LaGaTe2 in P21/m, I on Te's site, site 2e at 0.7 0.25 0.42 by hybrid DFT (HSE06) -> donor level (0/+1) above Ev 1.52 eV, donor level (0/+1) below Ec 0.00 eV
Zn3Mo2O9 (001) [P2_1/m]/K2PtCl4 (100) [P4/mmm] interface by r²SCAN+rVV10 -> work of separation (WoS) 0.40 J m-2, d_min (film–substrate) 2.70 Å, dipole-induced potential shift at the interface 1.55 eV
ordered Hg0.5Cd0.5Te0.5Se0.5(10-14) in R3m, no. 160 by r²SCAN+rVV10 -> surface energy 0.35 J m-2
CaNbO4 in P21/c, (111) surface by DFT (r2SCAN) -> surface IP 5.80 eV
Cs2GaAlSe4 in C2 by hybrid DFT (HSE06) -> calculated band gap Eg 3.64 eV
Sr3Ru(CN)3 in P6_3/m, no. 176 by DFT (r2SCAN) -> Vzz(Sr) 6.08 ×10²¹ V/m², Sr quadrupolar asymmetry parameter ηQ 0.58, unsigned quadrupole coupling constant (QCC) of Sr 44.9 MHz, highest NQR transition frequency for Sr 7.27 MHz, Vzz(Ru) 24.1 ×10²¹ V/m², Ru quadrupolar asymmetry parameter ηQ 0.00
silicon-boron-nitrogen glass (24 at.% Si, 47 at.% B and 29 at.% N, 2.443 g/cc) by r²SCAN+rVV10 (remark: a learned potential made the glass; this method failed its lab check; its conductivities tend to be low) -> diffuson thermal conductivity (Allen-Feldman) at 300 K 1.05 W m⁻¹ K⁻¹, 300 K thermal diffusivity 0.505 mm²/s
Ti7Nb3 in Immm by DFT (r2SCAN) -> volume per atom 17.4 Å³/atom